formula  symmetry  functional  result
Hf2Te3SeCl4  Cm  rev-vdW-DF2  unit cell volume (Z = 2) 546.4 Å³
In4PAs3  R3m  PBE+D3  unit cell volume (hexagonal axes) 681.3 Å³; number of formula units Z 3; volume per atom 28.39 Å³
wurtzite ZnSe  P63mc  GGA-PBE  unit cell volume 94.63 Å³; number of formula units Z 2
orthorhombic FePb  Cmmm  r2SCAN meta-GGA  unit cell volume (12 atoms) 246.8 Å³
orthorhombic CsAg2PS4  I222  r²SCAN+rVV10  unit cell volume 402.2 Å³; number of atoms in the cell 16
trigonal ZnHg5Se4Te2  P3m1  GGA-PBEsol  unit cell volume (12 atoms) 355.4 Å³; volume per atom 29.62 Å³
hexagonal Lu2F3Cl3  P-6m2  GGA-PBEsol  unit cell volume 125.6 Å³; number of formula units Z 1
monoclinic Be2NbN3  C2/c  r2SCAN meta-GGA  unit cell volume (Z = 4) 231.8 Å³